According to PET-OMAD-S (machine-learned potential), Sc₂MoB₆ [P6/mmm] has a cell volume per atom of 9.2 Å3/atom. According to MACE-MPA-0 (machine-learned potential), Ti2NiAu [P4mm] (remark: without LO-TO splitting) has a highest Γ-point phonon frequency of 286 cm^-1. At the r²SCAN level, BONH₂ [P2₁2₁2₁] shows a G-modulus of 82 GPa and an E-modulus of 192 GPa. According to a learned potential, amorphous Sr₀.₄₉Si₀.₄₃La₀.₀₈O₁.₄₇ has a mass per unit volume of 3.905 g/cc, a number density of 64.820 atoms/nm³ and a coordination number averaged over all cations of 5.673. According to r2SCAN+rVV10, cubic SiC₂N₄(110)/tetragonal Bi₂O₂Se(101) has a shortest interatomic distance across the interface of 2.55 Å. At the r²SCAN level, SrCa₂Mg₂Ga₂ [R-3m] shows an unscreened Drude plasma energy of 2.17 eV, a smallest eigenvalue of the unscreened plasma frequency tensor of 2.05 eV, a ħω of the lowest plasmon of 10.96 eV, a −Re(ε)/Im(ε) at a wavelength of 633 nm of 0.19, a percentage of solar radiation absorbed by an opaque slab of 46 % and a visible transmittance T_vis at a film thickness of 10 nm of 25 %. At the r²SCAN level, CaFe3 [P4mm] shows a magnetic moment per atom of 2.19 μB/atom. According to BLYP, the (1 0 0) surface plane of LiAuS₂ [C2/m] (16.8 Å film) has a surface ionization energy of 5.70 eV. At the r²SCAN level, SrB₄Se₇ [Pmn2₁] shows an electric field gradient (EFG) V_zz at strontium nuclei of 1.14 ×10²¹ V/m², an asymmetry parameter η of the Sr EFG tensor of 0.78, an absolute value of the nuclear quadrupole coupling constant of strontium of 8.38 MHz and a highest ν_NQR(Sr) of 1.32 MHz. At the r2SCAN+rVV10 level, Ag₃TeSe [R-3m] shows an ε_2 at 0.5 eV excluding the intraband (Drude) term of 31, an ε_2 at 0.75 eV excluding the intraband (Drude) term of 31, an ε_2 at 1 eV excluding the intraband (Drude) term of 20, an ε_2 at 1.25 eV excluding the intraband (Drude) term of 6.0, an ε_2 at 1.5 eV excluding the intraband (Drude) term of 3.2 and an ε_2 at 2 eV excluding the intraband (Drude) term of 3.4. According to r2SCAN+rVV10, Ba₆RhIr [C2/m] has an exfoliation energy of 34.7 meV Å⁻², an energy per atom required to isolate a layer from the bulk of 241 meV per atom, a Fermi-level DOS of the isolated layer of 0.92 per eV per atom, a work function of the layer of 2.45 eV and a monolayer total magnetic moment of 0.57 μB per formula unit. According to r²SCAN, Sr₂BN₂F [Pnma] has a highest polar LO phonon frequency of 1778 cm^-1. According to r²SCAN, HfZr₂Ni₄Bi₂Sb₂ [I-42m] has a density of states effective mass for electrons of 2.0 m_e, an effective density of states at the conduction band edge at room temperature of 7e+19 cm^-3, an energy difference between the first and second conduction bands of 0.00 eV, an effective mass of a hole (m*_h) of 1.0 m_e, a m_h* (DOS) of 2.5 m_e and a valence-band effective DOS at room temperature of 9.8e+19 cm^-3. According to r²SCAN, MgCu₈Zn₂ [Immm] has a ρλ along the worst axis of 10.2 ×10⁻¹⁶ Ω m². At the GGA-PBEsol level, CaPt₃B [P4mm] shows a minimum optical phonon frequency ω_min at the Γ point (imaginary modes negative) of 95.87 cm^-1. According to HSE, Sc substituting for Sr in Sr2ZnWO6 [I4/m] (1 in 6) (remark: doubtful: the cell's symmetry or starting geometry may have kept it from a lower structure) has a calculated largest eigenvalue gap in the neighborhood of the Fermi level of 3.637 eV. At the TM level, LiO [Fm-3m] shows a formation energy from the elements of -1.02 eV atom⁻¹. When Li2O2 (P63/mmc) is measured, the formation enthalpy is -634.3 kJ/mol (298.15 K). According to r2SCAN+rVV10 with HSE06 band edges, substitutional Li on the Ca site in CaAgSbTe₃ [P2₁/m] (in the growth that favours it most) has a defect formation energy E^f for a mid-gap Fermi level of -0.20 eV. At the r2SCAN+U level, Rb2MgMnF6 [Fm-3m] shows a cell volume per atom of 14.3 Å3/atom. At the r2SCAN shifted to the HSE06 gap level, Na2Zn3Cl8 [R-3m] shows a photon energy hν at the 1 per micron onset of direct absorption of 5.76 eV, a calculated absorption onset relative to the band gap of 0.25 eV, a photon energy hν at the 10 per micron onset of direct absorption of 6.40 eV, a direct absorption coefficient at 589 nm of 0.00 per μm and an ideal PCE at 0.5 μm absorber thickness (direct transitions only) of 0.0 %. According to GGA-PBEsol, ZnWO4 [P2/c] (remark: the highest of several in any direction) has a long-wavelength LO phonon frequency ω_LO of 874 cm^-1. At the r2SCAN with HSE06's shift level, amorphous Ta₀.₅₂Ti₀.₂₈Nb₀.₂O₂.₃₆ (remark: a learned potential made the glass) shows a calculated Tauc band gap of 4.322 eV and a refractive index n at λ = 633 nm of 2.172. According to r2SCAN+U+rVV10, FrVI₃ [P6₃/mmc] has a m_n* parallel to the (001) plane of 3.6 m_e and a m_e*[001] of 3.1 m_e. According to HSE12s, a slab model of the (0001) surface of titanium digermanide (TiGe₂) (about 11 Å thick, with Hf for the outermost Ti) has an electronic density of states near the Fermi level (within about 0.2 eV) of 0.369 states/eV per atom.